| compound | space group | theory | result |
|---|---|---|---|
| Y2SnSi | Amm2 | r2SCAN | PDOS(E_F) of yttrium 4d orbitals per eV per atom of Y 0.68; PDOS(E_F) of tin 5s orbitals per eV per atom of Sn 0.005; PDOS(E_F) of tin 5p orbitals per eV per atom of Sn 0.19; PDOS(E_F) of silicon 3p orbitals per eV per atom of Si 0.18 |
| L12-ordered CuAu3 | - | r2SCAN | PDOS(E_F) of copper 3d orbitals per eV per atom of Cu 0.064; PDOS(E_F) of gold 5d orbitals per eV per atom of Au 0.097 |